DFT results

Task: estimate the r²SCAN result for Y4SiO8 (space group C2/m) (at 1.5 GPa).
Answer: computed smallest direct gap 4.226 eV

Task: estimate the r²SCAN with HSE06 band edges result for F on O's site in CaAlO(BO3) (space group Ccc2) (site 8d at 0.03 0.23 0.02, in the growth that favours it most) (remark: further charges may be stable).
Answer: formation energy with Fermi level at valence band top (charge +1) -2.70 eV and formation energy with Fermi level at valence band top (charge -1) 8.47 eV

Task: estimate the r²SCAN+rVV10 result for SnSe2 (space group Pa-3).
Answer: net moment 0.0 μB/atom

Task: estimate the HSE06+D3 result for KCdCl3 (space group Pnma).
Answer: computed least direct gap 5.28 eV, computed band gap with spin-orbit coupling 5.10 eV, density 3.45 g/cm³ and energy above competing phases -31 meV/atom
Experimentally, it has a density of 3.33 g/cm³ (E24).

Q: What does r²SCAN give for Ca2PbSi3O9 (space group P-1)?
A: The rms displacement along one axis at 298 K (Ca) is 0.090 Å, the rms displacement along one axis at 298 K (Pb) is 0.097 Å, the rms displacement along one axis at 298 K (Si) is 0.075 Å and the rms displacement along one axis at 298 K (O) is 0.093 Å.

Q: What does MACE-MPA-0 (machine-learned potential) give for a Sc2Cu2In(100) slab (space group P4/mbm) (14.3 Å thin film)?
A: The surface energy is 1.3 J/m2.

Q: What does r²SCAN give for CaRh2As2 (space group P4/nmm)?
A: The electrons per atom (filled shells, Rh 4d) is 8.4, the band centre from the Fermi level (filled shells, Rh 4d) is -2.98 eV, the electrons per atom (filled shells, As 4s) is 1.6, the band centre from the Fermi level (filled shells, As 4s) is -12.00 eV, the electrons per atom (filled shells, As 4p) is 3.7 and the band centre from the Fermi level (filled shells, As 4p) is -4.35 eV.

Q: What does PBEsol+D3(BJ) give for InAl2N3 (space group P3m1) ([0001] axis strained uniaxially by +1.5%)?
A: The energy relative to the unstrained cell is 2.835 meV/atom and the uniaxial stress, positive in tension is 5.062 GPa.

Task: estimate the r²SCAN result for a ZnSe(11-20) slab (space group R3m) (4.0 Å thin film).
Answer: surface energy 0.3 J/m2
When ZnSe (F-43m) is measured, the surface energy is 0.6 J/m² ((110) face, fracture energy, fracture experiments).

Task: estimate the r²SCAN result for La2MgRh3Ge4 (space group P-4m2).
Answer: energy of formation -0.8 eV/atom

Task: estimate the r²SCAN + spin-orbit coupling result for Cs2TiNb6O18 (space group P-3m1).
Answer: valence spin splitting 0.00 meV, valence spin splitting coefficient α 0.00 eV Å, conduction spin splitting 0.00 meV and conduction spin splitting coefficient α 0.00 eV Å

Task: estimate the r²SCAN result for Li5La5Si4N12 (space group P-4b2).
Answer: mean electron mass 1.50 m_e

Task: estimate the r²SCAN result for Ti2Co3Si (space group P63/mmc).
Answer: colour CIELAB (L*) 80, colour CIELAB (a*) 0.00, colour CIELAB (b*) -3 and colour CIELAB (C*) 3

Q: What does r²SCAN + spin-orbit coupling give for electrons in ZnIn3AsSe4 (space group P1)?
A: The highest power factor over relaxation time (300 K) is 1.4 ×10¹⁰ W/(m K² s), the highest power factor over relaxation time (600 K) is 3.7 ×10¹⁰ W/(m K² s) and the highest power factor over relaxation time (900 K) is 6.6 ×10¹⁰ W/(m K² s).

Q: What does HSE06 give for BaPdZn2 (space group R-3m) ((0001) in-plane biaxial strain of +1.2%)?
A: The lowest optical phonon at the zone centre (negative if imaginary) is 47.74 cm⁻¹.

Q: What does r²SCAN+rVV10 give for the Au(001)/CaTiO3(001) interface?
A: The spacing is 2.22 Å.

Task: estimate the PBEsol result for Mg3HgAu2 (space group P4/mmm).
Answer: volume 18 Å³/atom

Q: What does r²SCAN give for Ni4Zn9 (space group I-43m)?
A: The mean Bader basin volume (Ni) is 11.7 Å³ and the mean Bader basin volume (Zn) is 13.3 Å³.

Task: estimate the PBEsol result for TaTiW4 (space group C2/m) ([010] axis strained uniaxially by +0.8%).
Answer: density of states within about 0.2 eV of the Fermi level 0.676 states/eV per atom, energy relative to the unstrained cell 0.975 meV/atom and uniaxial stress, positive in tension 2.510 GPa

Q: What does r²SCAN give for Rh3CuGa4 (space group I4/mmm)?
A: The states at the Fermi level is 0.29 per eV per atom.

Q: What does MS-PBEl give for a W2B3(100) slab (space group Imm2) (12.1 Å thin film)?
A: The computed band gap is 0.0 eV.

Task: estimate the HSE06 result for BaAg2TiS4 (space group I222).
Answer: electronic permittivity 6.25, refractive index 2.50, birefringence 0.044, reflectance below the gap 0.184 and electronic polarisability 29.4 Å³ per formula unit

Q: What does r²SCAN+rVV10 give for Al2BiAs (space group I-42d)?
A: The lattice thermal conductivity along a at 300 K by the Boltzmann equation in r2SCAN is 20.43 W/(m K), the lattice thermal conductivity along b at 300 K by the Boltzmann equation in r2SCAN is 20.43 W/(m K), the lattice thermal conductivity along c at 300 K by the Boltzmann equation in r2SCAN is 17.21 W/(m K), the free path beyond which half of the heat is carried at 300 K by the Boltzmann equation in r2SCAN is 354.4 nm, the mean lattice thermal conductivity with one isotope of each element at 300 K by the Boltzmann equation in r2SCAN is 19.36 W/(m K) and the share of the heat-carrying phonons' scattering that is by four-phonon collisions at 300 K by the Boltzmann equation in r2SCAN is 10.4 %.

Task: estimate the HSE06+D3(BJ) result for C8H24Cl2CuN4O8 (space group P-1) (remark: doubtful: it includes the strain energy of another functional's geometry).
Answer: energy of formation -0.2 eV/atom

Q: What does PBEsol give for bismuth at the manganese position (Bi_Mn) (8-fold site) in La3Mn2Sb3O14 (space group R-3m) (on 1 of 4 sublattice sites)?
A: The substitution energy is 1.3 eV.

Task: estimate the r²SCAN+rVV10 with HSE06 band edges result for a vacant praseodymium site (Va_Pr) in PrOBr (space group P4/nmm) (defect formation energy minimized over growth conditions).
Answer: formation energy with Fermi level in mid gap 1.85 eV

Task: estimate the HSE06 result for V substituting for W in TaWGeSi3 (space group P4mm) (1 in 4).
Answer: density of states within about 0.4 eV of the Fermi level 0.212 states/eV per atom

Task: estimate the r²SCAN with HSE06 band edges result for erbium at the antimony position (Er_Sb) in AuSbO3 (space group C2/m) (in equilibrium with the host's decomposition products) (remark: further charges may be stable; The perfect crystal gains by a distortion that a defect or a carrier set off in another calculation, so it is probably unstable at 0 K, and these numbers are for the undistorted form).
Answer: formation energy with Fermi level at valence band top (charge -2) 3.06 eV

Q: What does r²SCAN+rVV10 give for Cs2Sr2BiP (space group P4mm)?
A: The electron density of states mass is 0.23 m_e, the effective density of conduction states at 300 K is 2.7e+18 per cm³, the distance to the next conduction band is 0.30 eV, the hole mass is 1.4 m_e, the hole density of states mass is 3.4 m_e and the effective density of valence states at 300 K is 1.6e+20 per cm³.

Q: What does r²SCAN+rVV10 give for K4TlCl5 (space group I4/m)?
A: The electron mass (in the ab plane) is 46 m_e and the electron mass (along c) is 0.23 m_e.

Q: What does r²SCAN give for CuGa2S4 (space group P-42m)?
A: The mean Bader basin volume (Cu) is 13.5 Å³, the mean Bader basin volume (Ga) is 12.3 Å³ and the mean Bader basin volume (S) is 26.0 Å³.

Q: What does r²SCAN give for HfP2S6 (space group Fdd2)?
A: The energy of formation is -0.8 eV/atom.